scheelite F₄LiY / DFT-HSE06 / calculated band gap: 10.29 eV [experimental value: band gap = 10.3 eV (scheelite, single crystal)]
NaYP2S6 (space group P-1) / DFT-HSE06 / calculated band gap: 3.57 eV
monoclinic Cu₂GeS₃TeZn (space group Cm), +3% shear strain between [001] and [010] / DFT-r2SCAN / calculated band gap: 0.43 eV
IrRu5 (space group Cmmm) / DFT-PBEsol / calculated band gap: 0.00 eV